Compound & Symmetry & Theory & Maximal altermagnetic spin-splitting energy [eV] & Average AM spin splitting [eV] & Energy by which the lowest altermagnetic ordering is favored over its best non-AM competitor [meV per magnetic atom] \\
\hline
Mn$_{2}$O$_{5}$V & C2/c & r²SCAN+U & 0.27 & 0.081 & 3.4 \\
Li$_{2}$Ni$_{2}$O$_{12}$S$_{3}$ & C2/c & r²SCAN+U & 0.13 & 0.016 & 0.1 \\